DFT results

Compound  Symmetry  Theory  Effective valence band density of states (300 K) [cm^-3]  VB1–VB2 splitting in the spin channel of the VBM [eV]  Energy spacing ΔE between the α- and β-spin valence-band tops [eV]
ZnGa2VO6  C2/c  r²SCAN+U  3.9e+20  0.08  1.48
Fr4USe4  I-42m  r²SCAN+rVV10  1.4e+21  0.00  0.67
Na2CuCoF6  P2_1/c  r²SCAN+U  1.1e+20  0.00  0.68
MgTi8O16  P1  r²SCAN+U  1.5e+20  0.35  2.78
Co3OF5  Cm  r²SCAN+U  8.3e+20  0.08  0.19
Fe7Sb10O18Cl8  P-1  r²SCAN+U+rVV10  7.3e+20  0.05  0.31
BaMnF6  R-3m  r²SCAN+U  4.3e+20  0.17  0.08
PuBrF2  Cmcm  r2SCAN  1.5e+21  0.00  1.68
Rb3VCl7  P4/mbm  r²SCAN+U+rVV10  4.4e+20  0.00  0.12
Cs2KCmI6  Fm-3m  r²SCAN+rVV10  4.2e+20  0.00  0.00
Ba3O2(AsO4)  Cmc21  r2SCAN  3.4e+20  0.09  0.45
Ca3Mo2Si4O14  C2/c  r²SCAN+U  5.6e+20  0.05  0.40
Ba3Cr2O6  R-3c  r²SCAN+U  1.4e+21  0.00  0.02
Cs2LiPdF6  C2/m  r2SCAN  1.2e+21  1.46  1.33
MnO2  R-3m  r²SCAN+U+rVV10  4.8e+20  0.44  0.16
FrCrV2O7  P2/c  r²SCAN+U  1.4e+21  0.00  1.07
RbNpSn2Br8  P2/m  r²SCAN+rVV10  1.8e+20  0.04  0.91
CuAu3F9  C222_1  r2SCAN  2.1e+20  0.00  0.12
Cs2Cu3CoF10  P-1  r²SCAN+U  3.8e+20  0.54  0.24
Cs2(O2)Cl  C2/m  r²SCAN+rVV10  3.9e+20  2.62  0.45